Task: estimate the r2SCAN meta-GGA result for a (10-11) slab of Mo<sub>3</sub>MnGa<sub>2</sub>C<sub>2</sub> in P3m1, #156 (terminated by Mo over C).
Answer: work function 4.1 eV

Q: What does r2SCAN meta-GGA give for the (0001) surface of Sr3Mg2In in P-3m1 (ending in Sr over Mg)?
A: The work function is 2.4 eV.

Task: estimate the r2SCAN meta-GGA result for a (110) slab of CaLaPt in P4/mmm, #123.
Answer: work function 2.9 eV

Q: What does r2SCAN meta-GGA give for a (110) slab of V<sub>3</sub>Te in Pm-3n, #223 (terminated by Te over V)?
A: The work function is 4.1 eV.